Simulation summary

Within r2SCAN meta-GGA, UPdSr2O6 (space group C2/m, No. 12) is found to have an effective mass of electrons of 2.40 m_e.
A missing phosphorus atom in chalcopyrite magnesium silicon phosphide (space group I-42d, No. 122) (under the most favorable growth conditions for the defect) was studied in r²SCAN with HSE06 band edges, where its defect formation enthalpy with the Fermi energy at midgap equals 2.62 eV.
Holes in the valence band of Ba8As5F (space group I-4, No. 82) was studied in HSE06+SOC, where its peak τ-scaled power factor σS²/τ at 300 K equals 5.8 ×10¹⁰ W/(m K² s), its peak τ-scaled power factor σS²/τ at 600 K equals 13 ×10¹⁰ W/(m K² s) and its peak τ-scaled power factor σS²/τ at 900 K equals 16 ×10¹⁰ W/(m K² s).
Within r2SCAN meta-GGA, ScS (space group P63/mmc) is found to have a product λ⟨ω²⟩ of EPC constant and mean square phonon frequency in r2SCAN, with any SOC correction of 201 meV² and an Allen-Dynes logarithmic average frequency ωln (r2SCAN, any SOC correction included) of 23.0 meV.
Co2La3Ge4 (space group C2/m, No. 12) was studied in r2SCAN meta-GGA, where its elastic constant C11 equals 123 GPa, its elastic constant C12 equals 63.1 GPa, its elastic constant C13 equals 41.3 GPa, its elastic constant C22 equals 145 GPa, its elastic constant C23 equals 18.5 GPa and its elastic constant C33 equals 154 GPa.
Mn6VTi2Hf2Si (space group P-3m1, No. 164) was studied in r2SCAN meta-GGA, where its average volume per atom equals 14.7 Å^3/atom.
Niobium on the molybdenum site in 3R-molybdenum sulfide selenide was studied in r²SCAN+rVV10 with HSE06 band edges, where its trap level Et − Ev (0/−) equals 0.08 eV and its trap depth Ec − Et (0/−) equals 1.30 eV.
ZnAuPtPd (space group P4mm, No. 99) was studied in r2SCAN meta-GGA, where its electric field gradient Vzz at Pd equals 2.13 ×10²¹ V/m², its Pd-site field-gradient asymmetry parameter equals 0.00, its magnitude of the Pd quadrupole coupling constant equals 34.0 MHz, its highest NQR transition frequency for Pd equals 10.2 MHz, its electric field gradient Vzz at Zn equals -0.91 ×10²¹ V/m² and its Zn-site field-gradient asymmetry parameter equals 0.00.
Hf2S3Se (space group Pm, No. 6) (-2.25% (100) biaxial strain) was studied in PET-MAD-S 1.6+D3(BJ) (machine-learned potential), where its energy difference ΔE with respect to the unstrained lattice equals 11.59 meV per atom and its mean in-plane stress σ∥ (positive = tensile) equals -3.692 GPa.
Within r2SCAN meta-GGA, ZnPd5 (space group Cmcm, No. 63) is found to have a volumetric mass density of 11.16 g/cm^3, a signed distance to the hull of all other phases (positive above) of 41 meV per atom, an atomisation energy per atom of 3.87 eV atom⁻¹ and a N(EF) of 1.02 per eV per atom.
Within r²SCAN+rVV10, C18H26Mo4N6O14 (space group P-1) is found to have an average partial charge on nitrogen by Bader partitioning of -1.00 e, an average partial charge on hydrogen by Bader partitioning of 0.14 e, an average partial charge on molybdenum by Bader partitioning of 2.75 e, an average partial charge on carbon by Bader partitioning of 0.28 e and an average partial charge on oxygen by Bader partitioning of -0.98 e.
A (110) slab of MgY2Ge2 (space group P4/mbm, No. 127) (top layer a half-occupied layer of Mg, then Y) was studied in r2SCAN meta-GGA, where its work function equals 3.38 eV.
Within r2SCAN meta-GGA, GaRhNiMn (space group F-43m, No. 216) is found to have an absorptive part of the interband relative permittivity at 0.5 eV of 31, an absorptive part of the interband relative permittivity at 0.75 eV of 15, an absorptive part of the interband relative permittivity at 1 eV of 13, an absorptive part of the interband relative permittivity at 1.25 eV of 14, an absorptive part of the interband relative permittivity at 1.5 eV of 17 and an absorptive part of the interband relative permittivity at 2 eV of 16.
otavite (CdCO3) (space group R-3c) (at 600 K) was studied in r2SCAN meta-GGA, where its lattice thermal conductivity κL of an individual 100 nm crystallite along the a axis equals 2.0 W/(m·K), its lattice thermal conductivity along the b axis within a single 100 nm grain equals 2.0 W/(m·K) and its phonon thermal conductivity in the c direction inside one 100 nm grain equals 1.7 W/(m·K).
amorphous Bi0.55Pb0.27Si0.18O1.455 was studied in r²SCAN with HSE06's shift (remark: a learned potential made the glass), where its theoretical optical band gap (Tauc) equals 3.355 eV and its optical constant n at 633 nm equals 2.224.
VO2 (vanadium dioxide) (space group C2/c, No. 15) was studied in r²SCAN+U, where its electron mass 23° off the [101] direction equals 1.0 m_e, its effective electron mass in the b direction equals 2.2 m_e and its electron mass 16° off the [10−1] direction equals 3.4 m_e.
Within r2SCAN meta-GGA, B20 ruthenium monosilicide is found to have a temperature derivative of the valence band maximum energy at 300 K without thermal expansion of 0.02 meV/K, a fixed-lattice zero-point renormalisation of the valence band edge of 12 meV and an electron–phonon renormalisation of the valence band maximum at 300 K with fixed lattice parameters of 16 meV.
Within r²SCAN+rVV10, HfK4S4 (space group P-1, No. 2) is found to have an electric field gradient Vzz at Hf of 6.62 ×10²¹ V/m², a Hf-site field-gradient asymmetry parameter of 0.58, a magnitude of the Hf quadrupole coupling constant of 539 MHz and a highest NQR transition frequency for Hf of 112 MHz.
A random alloy of Pb0.257Ca0.743Te (space group Fm-3m) was studied in r²SCAN+rVV10, where its average first-neighbour Pb–Te interatomic distance equals 3.23 Å and its average first-neighbour Ca–Te interatomic distance equals 3.19 Å.
Sr7Ca2Al3O12F3 (space group P1) was studied in r2SCAN meta-GGA, where its average partial charge on strontium by Bader partitioning equals 1.60 e, its average partial charge on calcium by Bader partitioning equals 1.59 e, its average partial charge on aluminum by Bader partitioning equals 2.53 e, its average partial charge on oxygen by Bader partitioning equals -1.62 e and its average partial charge on fluorine by Bader partitioning equals -0.87 e.
SbP2 (space group C2/m, No. 12) was studied in r²SCAN+rVV10, where its Fermi-level DOS projected onto Sb 5s orbitals (per eV per Sb atom) equals 0.019, its Fermi-level DOS projected onto Sb 5p orbitals (per eV per Sb atom) equals 0.20 and its Fermi-level DOS projected onto P 3p orbitals (per eV per P atom) equals 0.020.
Within r2SCAN meta-GGA, Ca2B8O15 (space group P-1, No. 2) is found to have a hole effective mass at 5° from the a axis of 8.0 m_e and a hole eff. mass (7° from c) of 43 m_e.
Within r2SCAN meta-GGA, L12 Ag3Mg is found to have a square root of the per-axis mean-square displacement (MSD) of Mg at 298 K of 0.106 Å and a square root of the per-axis mean-square displacement (MSD) of Ag at 298 K of 0.101 Å.
PdLaSiN (space group P4/nmm, No. 129) was studied in r2SCAN meta-GGA, where its average volume per atom equals 16.7 Å^3/atom.
Within r²SCAN+U, BaTi8O16 (space group C2/c) is found to have a DOS effective mass md* of the conduction band of 9.4 m_e, a conduction band effective density of states Nc at 300 K of 7.2e+20 cm^-3, a splitting between the lowest CB and the next like-spin CB of 0.00 eV, a hole density-of-states effective mass of 20 m_e, an effective DOS Nv (T = 300 K) of 2.3e+21 cm^-3 and a VB1–VB2 splitting in the spin channel of the VBM of 0.00 eV.
Within r²SCAN+rVV10, C12H12N2O3S (space group P-1, No. 2) is found to have an electric field gradient Vzz at S of -26.7 ×10²¹ V/m², a S-site field-gradient asymmetry parameter of 0.64, a magnitude of the S quadrupole coupling constant of 44.8 MHz and a highest NQR transition frequency for S of 23.9 MHz.
Within r2SCAN meta-GGA, Zn6STeSe4 (space group C2/m, No. 12) is found to have a volumetric mass density of 6.233 g/cm^3, a mean nearest-neighbour distance of 2.566 Å, a lattice parameter along the a axis of 6.547 Å, a b of 11.42 Å, a unit-cell parameter c of 6.530 Å and a ∠(a, c) of the conventional cell of 108.8 °.
Within HSE06 hybrid DFT, a missing fluorine atom in SrSb2F12 (space group P-1, No. 2) (Wyck. 2i, x/a = 0.44, y/b = 0.79, z/c = 0.09) (remark: further charges may be stable) is found to have a trap level Et − Ev (+/−) of 5.23 eV and a trap depth Ec − Et (+/−) of 2.01 eV.
Within HSE06 hybrid DFT, C22H24O2 (space group P-1, No. 2) is found to have a theoretical minimum vertical gap between the valence and conduction bands of 3.31 eV and a bandgap calculated with spin–orbit coupling (SOC) of 3.30 eV.
Within HSE06 hybrid DFT, a neutral missing nickel atom (next to 2 Au and 6 Sn) in Sn6CuAu2Ni3 (space group P-3m1, No. 164) (36-atom supercell, elemental reference states) (remark: doubtful: it includes the strain energy of another functional's geometry) is found to have a defect formation enthalpy ΔHf of 0.79 eV.
Within r²SCAN+U shifted to the HSE06 gap, CoAcAsO6 (space group C2, No. 5) is found to have a long-wavelength refractive index of 2.16, an ion-clamped dielectric constant of 4.69, a real refractive index (589 nm) of 2.28, a birefringence Δn at long wavelengths of 0.136, a birefringence Δn at 589 nm of 0.184 and an Abbe coefficient of 12.
Ir3ZrY2 (space group P6_3/mmc, No. 194) was studied in r2SCAN meta-GGA, where its unscreened plasma energy of the conduction electrons equals 2.91 eV, its smallest principal Drude plasma energy ħω_p equals 2.35 eV, its lowest bulk plasmon energy equals 14.58 eV, its −Re(ε)/Im(ε) at a wavelength of 633 nm equals 0.00, its solar absorptance αs (opaque) equals 43 % and its visible light transmission (VLT) through a 10 nm film equals 21 %.